PBEsol run on Mg2AgZn2Hg (C2/m, no. 12), +1.5% equibiaxial strain in (001) (remark: without LO-TO splitting) finished: highest Γ-point phonon frequency = 244 1/cm
PBEsol run on MgAg2GeS4 (I-42m) (remark: without LO-TO splitting) finished: highest Γ-point phonon frequency = 363 1/cm
PBEsol run on B2 PdIn, ε_biax = +2% in the (111) plane, all other strains zero (remark: without LO-TO splitting) finished: highest Γ-point phonon frequency = 141 1/cm
LDA run on BaMg2In2 (I4/mmm, no. 139) (remark: without LO-TO splitting) finished: highest Γ-point phonon frequency = 230 1/cm
HSE06 run on chalcopyrite CuBSe2 (I-42d), -1.5% biaxial strain in the (100) plane (remark: without LO-TO splitting) finished: highest Γ-point phonon frequency = 623 1/cm
CHGNet 0.3.0 (machine-learned potential) run on Pb2MgSnSe4 (P2/m), +1.5% uniaxial strain along [010] (remark: without LO-TO splitting) finished: highest Γ-point phonon frequency = 114 1/cm
PBEsol run on ordered TaVGe0.5Si0.5 (P4mm, no. 99) (remark: without LO-TO splitting) finished: highest Γ-point phonon frequency = 420 1/cm
PET-OMat-S (machine-learned potential) run on Sc2Ni2Si (Immm) (remark: without LO-TO splitting) finished: highest Γ-point phonon frequency = 379 1/cm
CHGNet 0.3.0 (machine-learned potential) run on ordered InP0.5As0.25Sb0.25 (P3m1, no. 156), at a pressure of 1 GPa (remark: without LO-TO splitting) finished: highest Γ-point phonon frequency = 230 1/cm
r2SCAN+rVV10 run on ABBF (NH4Be2(BO3)F2) (R3, no. 146) (remark: without LO-TO splitting) finished: highest Γ-point phonon frequency = 3552 1/cm
r2SCAN run on SrPdPt2O6 (Cmmm, no. 65) (remark: without LO-TO splitting) finished: highest Γ-point phonon frequency = 674 1/cm
r2SCAN run on manganese tetraboride (MnB4) (Pnnm, no. 58) (remark: without LO-TO splitting) finished: highest Γ-point phonon frequency = 971 1/cm